Calculated properties

AM05 gives monoclinic Sn3Ge3Se2S2Te2 (Cm) (remark: doubtful: it includes the strain energy of another functional's geometry) a ΔE_mix vs. Cm Sn3Ge3Se4Te2 and Cm Sn3Ge3S4Te2 of -1.023 meV/atom.